DFT results

- Sr2Pd3Sb in R-3m: r2SCAN avg. Bader charge (Sr) 1.33 e, avg. Bader charge (Pd) -0.75 e, avg. Bader charge (Sb) -0.40 e
- orthorhombic FeHf₃ in Immm, #71: r2SCAN plasma energy 3.17 eV, RMS Fermi velocity 3.31 ×10⁵ m/s, bulk resistivity × electron mean free path 17.9 ×10⁻¹⁶ Ω m², lowest plasma frequency ωp 2.43 eV, largest principal value of ωp 4.09 eV, product of bulk resistivity and mean free path (ρ0λ) along the optimal axis 11.2 ×10⁻¹⁶ Ω m²